DFT results

compound, symmetry, method, width of hyperbolic range [eV], mean interband ε2 from 800 to 2500 nm
Rh1 V4 W1, C2/m, r²SCAN, 0.00, 56
Ca2 La2 Ru1, P4/mmm, r²SCAN, 0.00, 32
H1 I2, C2/m, r2SCAN+rVV10, 2.14, 7.7
Hf1 Li3 S6 Sc2, C2/m, r²SCAN, 0.33, 0.09